Simulation summary

| Crystal | Symmetry | Theory | Result |
|---|---|---|---|
| MoCo3 | P4/mmm | GGA-PBEsol | cell volume V 92.32 Å³; number of atoms in the cell 8; volume per atom 11.54 Å³ |
| LaAuS | Cmcm | r²SCAN+rVV10 | cell volume V (24 atoms) 563.0 Å³ |
| Ga2AlSbAs2 | #156 | PET-OMAD-S (machine-learned potential) | cell volume V (Z = 1) 149.0 Å³ |
| trirutile-type lithium hexafluorogermanate | - | r²SCAN0 | cell volume V (Z = 2) 178.2 Å³ |
| HfMoTe4 | #31 | PBE+D3(BJ) | cell volume V (Z = 2) 308.7 Å³ |
| molybdenum diboride (MoB2) | #194 | r²SCAN | cell volume V (Z = 4) 109.7 Å³ |
| MgAl5 | #1 | MS-B86bl | cell volume V (Z = 1) 105.6 Å³ |
| PbRu2HfO6 | #123 | r²SCAN | cell volume V 117.3 Å³; number of formula units Z 1 |
| InAlGa2As4 | #38 | r²SCAN+D4 | cell volume V (16 atoms) 382.3 Å³; volume per atom 23.90 Å³ |
| La3GeN | #221 | r²SCAN | cell volume V 126.8 Å³; number of atoms in the cell 5 |
| VWTi2C4 | #166 | GGA-PBEsol | cell volume V (hexagonal axes, Z = 3) 232.1 Å³ |
| CaBiO2I | #63 | r²SCAN | cell volume V 434.6 Å³; number of atoms in the cell 20 |